Compound; Space group; Theory; Result
W₈Sn₇PdO₃₂; C2; r2SCAN meta-GGA; "volume of the unit cell 1316 Å³; number of formula units Z 2"
PbHfO₄; I4̄m2; DFT (PBEsol); "volume of the unit cell (Z = 2) 180.2 Å³; volume per atom 15.02 Å³"
HgMgO₂; R3̄m; r2SCAN+U; "volume of the unit cell (hexagonal axes, 12 atoms) 160.0 Å³; volume per atom 13.33 Å³"
CuTi₉C₆Sb₂; C2/m; DFT (PBEsol); "volume of the unit cell 457.9 Å³; number of formula units Z 2"
NbBeSi; P63/mmc; r2SCAN meta-GGA; "volume of the unit cell (6 atoms) 77.34 Å³; volume per atom 12.89 Å³"
AuPt; Cmmm; DFT (PBEsol); volume of the unit cell (4 atoms) 64.32 Å³
ZnCdMg₂Se₂S₂; Cm; SevenNet-0 (machine-learned potential); "volume of the unit cell 397.9 Å³; number of formula units Z 2; volume per atom 24.87 Å³"
hafnia; P4₂/nmc; DFT-LDA; "volume of the unit cell 63.28 Å³; number of atoms in the cell 6"
ZnHfSi₂; C2/m; r2SCAN meta-GGA; "volume of the unit cell 2022 Å³; number of formula units Z 32; volume per atom 15.80 Å³"
MgHg2; I4/mmm; r2SCAN meta-GGA; "volume of the unit cell 130.4 Å³; number of atoms in the cell 6"
AlTlO₂; Fd3̄m; DFT (PBEsol); volume of the unit cell (32 atoms) 513.5 Å³
Rh2O3(II)-type indium(III) oxide; -; DFT (PBE); volume of the unit cell (Z = 4) 257.1 Å³
rock-salt HfN; Fm-3m; DFT (PBEsol); "volume of the unit cell 90.93 Å³; number of atoms in the cell 8"
Ni₂Ba₃Ge₄O₁₄; C2; PBE+U; volume of the unit cell (46 atoms) 683.6 Å³
GaSn3; Fm-3m; DFT (PBEsol); "volume of the unit cell 394.9 Å³; number of atoms in the cell 16; volume per atom 24.68 Å³"
SnCu₂Cl₆; R3̄; rVV10; volume of the unit cell (hexagonal axes, 27 atoms) 631.1 Å³